First-principles data

VRuAu (space group No. 129) / r²SCAN / ⟨ε$_2$^inter⟩ (800–2500 nm): 61
CaZnIn$_4$ (space group No. 63) / r²SCAN / calcium electric field gradient (V$_{zz}$): 0.42 ×10²¹ V/m² / EFG asymmetry parameter η at the Ca site: 0.87 / magnitude of C$_Q$(Ca): 0.414 MHz / Ca NQR frequency ν$_{NQR}$ (highest line): 0.081 MHz
Ag$_2$TiCl$_6$ (space group No. 148), on the lattice of Ag2ZrCl6 / PBEsol / calculated E$_{gap}$: 1.36 eV
Ag$_7$Au$_3$Zn (space group No. 156) / r²SCAN / volume per atom: 18.0 Å^3/atom
Na$_2$MnSnBr$_6$ (space group No. 146) / PBEsol / lowest ω$_{opt}$(Γ) (< 0 if imaginary): 47.47 1/cm
film of cubic Mg$_2$Ge (110) on tetragonal SnO$_2$ (110) / r2SCAN+rVV10 with HSE06 band edges / hole barrier from Mg$_2$Ge into SnO$_2$: 3.51 eV / electron barrier from SnO$_2$ into Mg$_2$Ge: 1.08 eV
Zn2BeO3 (space group Imm2), at 300 K / r²SCAN / lattice contribution to the thermal conductivity parallel to a: 25 W/(m K) / κ$_{ph}$ ∥ b: 23 W/(m K) / lattice thermal conductivity along [001]: 21 W/(m K)
β-RbCuC$_2$ / HISS+SOC / lowest ω$_{opt}$(Γ) (< 0 if imaginary): 45.86 1/cm
melt-quenched amorphous Si-Y-Al-O (cation ratio Si:Y:Al = 59:34:7) / a learned potential / ρ$_{mass}$: 3.312 g/cc / total atom concentration: 72.019 atoms/nm³ / average cation coordination number: 4.867
Ti$_3$NbIn$_2$C$_2$ (space group No. 156) / r²SCAN / D(E$_F$): 0.29 per eV per atom
ordered CsMg$_{0.5}$Zn$_{0.5}$F$_3$ (space group No. 166) / r²SCAN / volume per atom: 15.9 Å^3/atom
La3CuGeSe7 (space group P63), Cu on La's site / HSE06 / (1-/2-) defect level above the top of the valence band: 0.81 eV / (1-/2-) defect level below the bottom of the conduction band: 1.34 eV
CaMg$_2$Bi$_2$ (space group No. 164), Mg vacancy (V$_{\mathrm{Mg}}$) / r2SCAN+rVV10 with HSE06 band edges / (0/1-) defect level above the top of the valence band: 0.01 eV / (0/1-) defect level below the bottom of the conduction band: 1.10 eV / (1-/2-) defect level above the top of the valence band: 0.06 eV / (1-/2-) defect level below the bottom of the conduction band: 1.06 eV
AgAu5 (space group P4/mmm) / r²SCAN / ⟨ε$_2$^inter⟩ (800–2500 nm): 5.5
Ga$_4$BiAs$_3$ (space group No. 38) / r2SCAN+rVV10 (remark: may be too low, without LO-TO splitting) / maximum phonon frequency: 267 1/cm
Ca$_2$AgIn (space group No. 123) / PET-OMat-S (machine-learned potential) / lowest ω$_{opt}$(Γ) (< 0 if imaginary): 26.70 1/cm
SnGeS$_3$ (space group No. 14), (110) facet, Sn-terminated, with S beneath / r2SCAN+rVV10 / surface relaxation Δz of the outer Sn atoms (relative to the slab center, outward positive): -0.43 Å
LaNiIrGe2 (space group I-4m2) / r²SCAN / unscreened plasma frequency: 4.03 eV / √⟨v_F²⟩: 5.42 ×10⁵ m/s / interconnect figure of merit ρλ: 17.4 ×10⁻¹⁶ Ω m² / lowest plasma frequency ω$_p$: 3.38 eV / maximum plasma frequency: 5.08 eV / resistivity × MFP along the best axis: 11.4 ×10⁻¹⁶ Ω m²
Ba$_3$Sn$_2$ (space group No. 96), As replacing Sn (As$_{\mathrm{Sn}}$) / r2SCAN with HSE06 band edges (remark: further charges may be stable) / (1+/1-) defect level above the top of the valence band: 0.71 eV / (1+/1-) defect level below the bottom of the conduction band: 0.04 eV
UI2Br4 (space group No. 2) / HSE06 / calculated E$_{gap}$: 1.72 eV
AgZrBr$_6$ (space group No. 12) / r2SCAN+rVV10 / convex hull distance ΔE$_{hull}$: 37 meV atom⁻¹ / energy of cohesion: 3.32 eV atom⁻¹ / mass per unit volume: 4.73 g/cc
Ba$_4$Bi$_2$O (space group No. 11), positive charge carriers (holes) / r2SCAN + SOC (remark: The undoped crystal's own electrons and holes change the coefficient by 10 μV/K or more up to 10¹⁸ per cm³ at 600 K and up to 10¹⁹ at 900 K, and the second set's often at heavier doping and lower temperature too. Those values hang on the gap, and on giving electrons and holes the same relaxation time. r2SCAN usually makes a gap too narrow. HSE06 gives these bands a gap of 0.61 eV) / thermopower S with 1e+18 carriers/cm³ at 600 K: 530 uV/K / thermopower S with 1e+19 carriers/cm³ at 600 K: 349 uV/K / thermopower S with 1e+20 carriers/cm³ at 600 K: 171 uV/K / thermopower S with 1e+21 carriers/cm³ at 600 K: 39 uV/K
La$_2$Cu$_2$Zn (space group No. 15) / r²SCAN / average atomic basin volume of lanthanum from Bader analysis: 24.3 Å3 / average atomic basin volume of copper from Bader analysis: 19.7 Å3 / average atomic basin volume of zinc from Bader analysis: 22.0 Å3
PdPt$_2$Sn$_4$ (space group No. 8) / SG4 / volume per atom: 20.3 Å^3/atom
Na2Cu2ZrS4 (space group C2/m), S vacancy, site 4i at 0.2 0 0.2, in the growth that favours it most / r2SCAN with HSE06 band edges (remark: further charges may be stable) / formation energy in the +2 charge state with the Fermi level at the valence band maximum: 0.95 eV / formation energy in the 0 charge state with the Fermi level at the valence band maximum: 2.24 eV
aluminum monotelluride (AlTe) (space group No. 194) / r²SCAN / N(E) within ~0.4 eV of E$_F$: 0.309 states/eV per atom
Li5MnI8 (space group Cmmm) / HSE06 / highest Mn on-site moment magnitude within atom-centered spheres: 4.33 μ_B
TbNiGe$_3$ (space group No. 65) / r²SCAN / T$_c$ (μ* = 0.10, no 4f moments): 0.93 K / T$_c$ (μ* = 0.16, no 4f moments): 0.19 K
Sr2Cu3ZnGe4 (space group P-4m2) / r²SCAN / magnitude of C$_Q$(Zn): 4.09 MHz / Zn NQR frequency ν$_{NQR}$ (highest line): 1.23 MHz
LaPt$_2$Zn$_2$ (space group No. 69) / PBEsol / volume per atom: 18.9 Å^3/atom
ordered K$_{0.25}$Na$_{0.5}$Li$_{0.25}$Br (space group No. 63) / r2SCAN+rVV10 / potassium electric field gradient (V$_{zz}$): 0.30 ×10²¹ V/m² / EFG asymmetry parameter η at the K site: 0.97 / magnitude of C$_Q$(K): 0.431 MHz / K NQR frequency ν$_{NQR}$ (highest line): 0.247 MHz / sodium electric field gradient (V$_{zz}$): 0.27 ×10²¹ V/m² / EFG asymmetry parameter η at the Na site: 0.22
NbRhPdPt (space group No. 119) / r²SCAN / Nb–Pt nearest-neighbor distance: 2.77 Å / Nb–Rh nearest-neighbor distance: 2.77 Å / Rh–Pd nearest-neighbor distance: 2.77 Å